First-principles data

formula	space group	theory	result
Ta5NbRu4	C2/m, monoclinic	r2SCAN meta-GGA	ε″ (interband, 0.5 eV) 83; ε″ (interband, 0.75 eV) 46; ε″ (interband, 1 eV) 41; ε″ (interband, 1.25 eV) 41; ε″ (interband, 1.5 eV) 39; ε″ (interband, 2 eV) 32
Y2VRu5Si2	P4/mbm	r2SCAN meta-GGA	ε″ (interband, 3 eV) 21; ε″ (interband, 5 eV) 10
Ba4IrBr4	C2/m	r2SCAN+rVV10	ε″ (interband, 0.5 eV) 0.10; ε″ (interband, 0.75 eV) 3.4; ε″ (interband, 1 eV) 2.2; ε″ (interband, 1.25 eV) 1.2; ε″ (interband, 1.5 eV) 1.1; ε″ (interband, 2 eV) 1.1
La2Pt2Ga	C2/c, monoclinic	r2SCAN meta-GGA	ε″ (interband, 3 eV) 10; ε″ (interband, 5 eV) 9.7
RhPdSn6	C2/m, monoclinic	r2SCAN meta-GGA	ε″ (interband, 3 eV) 13; ε″ (interband, 5 eV) 6.6
CaLa2Rh4As3	P-4m2, tetragonal	r2SCAN meta-GGA	ε″ (interband, 3 eV) 16; ε″ (interband, 5 eV) 7.9
LaPdPtIn	R3m, rhombohedral	r2SCAN meta-GGA	ε″ (interband, 3 eV) 12; ε″ (interband, 5 eV) 6.9
BaAgAuZn2	Imm2, orthorhombic	r2SCAN meta-GGA	ε″ (interband, 0.5 eV) 73; ε″ (interband, 0.75 eV) 50; ε″ (interband, 1 eV) 41; ε″ (interband, 1.25 eV) 27; ε″ (interband, 1.5 eV) 21; ε″ (interband, 2 eV) 11
Nb6MnGa	Pm-3, cubic	r2SCAN meta-GGA	ε″ (interband, 3 eV) 17; ε″ (interband, 5 eV) 11
La2Pt4GeP3	P-4m2, tetragonal	r2SCAN meta-GGA	ε″ (interband, 3 eV) 12; ε″ (interband, 5 eV) 8.9
CoNi2Pd	P4/mmm	r2SCAN meta-GGA	ε″ (interband, 3 eV) 11; ε″ (interband, 5 eV) 4.7
BaRhAuP	P4/nmm, tetragonal	r2SCAN meta-GGA	ε″ (interband, 3 eV) 7.0; ε″ (interband, 5 eV) 5.3
HfMnSb2	P-3m1, trigonal	r2SCAN meta-GGA	ε″ (interband, 3 eV) 14; ε″ (interband, 5 eV) 10
HfNb2Sn	P4/mmm, tetragonal	r2SCAN meta-GGA	ε″ (interband, 3 eV) 17; ε″ (interband, 5 eV) 7.4
Sc2ZrZn	P4/mmm, tetragonal	r2SCAN meta-GGA	ε″ (interband, 3 eV) 12; ε″ (interband, 5 eV) 5.4
Fe3Al	I4/mmm, tetragonal	r2SCAN meta-GGA	ε″ (interband, 3 eV) 15; ε″ (interband, 5 eV) 5.7
Nb4SnC2Bi	P-6m2, hexagonal	r2SCAN meta-GGA	ε″ (interband, 3 eV) 13; ε″ (interband, 5 eV) 13
MgRhGe	Pnma, orthorhombic	r2SCAN meta-GGA	ε″ (interband, 0.5 eV) 46; ε″ (interband, 0.75 eV) 23; ε″ (interband, 1 eV) 17; ε″ (interband, 1.25 eV) 25; ε″ (interband, 1.5 eV) 30; ε″ (interband, 2 eV) 16
NbVB3	Cmcm, orthorhombic	r2SCAN meta-GGA	ε″ (interband, 3 eV) 14; ε″ (interband, 5 eV) 11
Sr3Zn3Al8	Immm	r2SCAN meta-GGA	ε″ (interband, 0.5 eV) 73; ε″ (interband, 0.75 eV) 60; ε″ (interband, 1 eV) 43; ε″ (interband, 1.25 eV) 31; ε″ (interband, 1.5 eV) 27; ε″ (interband, 2 eV) 28
Y2OS	P4/nmm, tetragonal	r2SCAN meta-GGA	ε″ (interband, 0.5 eV) 21; ε″ (interband, 0.75 eV) 46; ε″ (interband, 1 eV) 21; ε″ (interband, 1.25 eV) 20; ε″ (interband, 1.5 eV) 21; ε″ (interband, 2 eV) 5.9
YZrRhCu	F-43m	r2SCAN meta-GGA	ε″ (interband, 3 eV) 9.8; ε″ (interband, 5 eV) 12
Ba2Pd3InSn4	P-4m2, tetragonal	r2SCAN meta-GGA	ε″ (interband, 3 eV) 8.3; ε″ (interband, 5 eV) 6.5
Zn5Al4	I4/mmm, tetragonal	r2SCAN meta-GGA	ε″ (interband, 0.5 eV) 116; ε″ (interband, 0.75 eV) 28; ε″ (interband, 1 eV) 11; ε″ (interband, 1.25 eV) 6.6; ε″ (interband, 1.5 eV) 5.5; ε″ (interband, 2 eV) 27